r²SCAN+D3(BJ) predicts that a 2D form of Hf2S2Se4Zr in C2/m (2 layers) has an energy of cleavage of 0.4 J/m^2.
DFT-r2SCAN gives F7InPd2 in P2/m a maximum atomic magnetic moment μ_max of 0.76 Bohr magnetons, a saturation magnetization of 0.00 T, a Fermi-level spin polarization magnitude of 0.00 % and an energy of the lowest non-ferromagnetic order relative to the ferromagnetic state of -5 meV per magnetic atom.
DFT-r2SCAN predicts that Au2Ga2MgSc in P-3m1 has an average volume per atom of 18 Å³/atom.
r²SCAN+rVV10 gives the LiI(110) [Fm-3m]/ZrSiO4(100) [I4_1/amd] interface a work of separation of 0.97 J/m^2, a shortest nearest-neighbor distance across the interface of 1.86 Å and an interface dipole potential of 0.02 eV.
r²SCAN+rVV10 with HSE06 band edges gives an interstitial Si atom in rhombohedral GeTe (in the growth that favours it most) (remark: further charges may be stable) a formation energy (charge +4, Fermi level at VBM) of 2.14 eV, a formation energy (charge +3, Fermi level at VBM) of 2.36 eV, a formation energy (charge +2, Fermi level at VBM) of 2.34 eV, a formation energy (charge +1, Fermi level at VBM) of 2.41 eV and a formation energy (charge 0, Fermi level at VBM) of 2.92 eV.
r²SCAN+rVV10 gives AuCeCsTe3 in Cmcm an energy offset between the first and second valence bands of 0.12 eV.
DFT-r2SCAN predicts that As replacing Te in Te3Ti2 in R-3 (1 in 18) has a substitutional energy of 0.1 eV.
r²SCAN+D3(BJ) gives Hf4S6Se4Ti in P3m1 (+1% uniaxial strain along [1-100]) a lowest Γ-point phonon frequency excluding acoustic modes (imaginary reported as negative) of 12.82 cm^-1.
AM05 predicts that Pb2ZnSe2Te in I-4m2 has a ΔEf of -0.3 eV per atom.
DFT-r2SCAN gives Ge2PtS2Te in P3m1 an average volume per atom of 20 Å³/atom.
r²SCAN+U predicts that CaF6V in P-1 has a Nv at 300 K of 1.3e+21 per cm³, a separation of the two highest valence bands in the VBM spin channel of 2.67 eV and an energy separation between the spin-up and spin-down valence-band maxima of 2.72 eV.
r²SCAN+SOC gives p-type conduction in CrB-type BTa (remark: The undoped crystal's own electrons and holes change the coefficient by 10 μV/K or more up to 10²¹ per cm³ at 300 K, up to 10²¹ at 600 K and up to 10²¹ at 900 K, and the second set's often at heavier doping and lower temperature too. Those values, of which some even have their sign reversed, hang on the overlap, and on giving electrons and holes the same relaxation time. r2SCAN can close a real gap. HSE06 gives these bands no gap) a 300 K Seebeck coefficient when doped to 1e+18 carriers per cubic centimeter of -13 μV/K, a 300 K Seebeck coefficient when doped to 1e+19 carriers per cubic centimeter of -13 μV/K, a 300 K Seebeck coefficient when doped to 1e+20 carriers per cubic centimeter of -13 μV/K and a 300 K Seebeck coefficient when doped to 1e+21 carriers per cubic centimeter of -15 μV/K.